formula	space group	case	method	electronic heat capacity coefficient γ [mJ/(mol K²)]
V2O	P-3m1	-	PBEsol+DMFT	6.777
Mn₄Sc₂SiGeC₂	Amm2	+4.5% shear strain between [100] and [001]	PBEsol+DMFT	85.03
IrCrHf₂	P4/mmm	-	PBEsol+DMFT	11.640
Mn₂S₃	R-3c	at 6 GPa	PBEsol+DMFT	50.35
CoNi2RuCu3	Imm2	-	PBEsol+DMFT	87.78
Zn₃Ni₂PtZr₃	P-62m	-	PBEsol+DMFT	13.977
RhCo₇	Imm2	-	PBEsol+DMFT	104.72
CoTa₄Si	I422	-	PBEsol+DMFT	15.888
YCoAl5	P4/mmm	+3% uniaxial strain along [100], other dimensions held	PBEsol+DMFT	4.886
Cu₄NiIr	P4/mmm	-	PBEsol+DMFT	15.144
Ga₃Rh₂RuSc₃	P-62m	-	PBEsol+DMFT	17.973
Pt₂Co₂LaSi	Cmmm	-	PBEsol+DMFT	42.528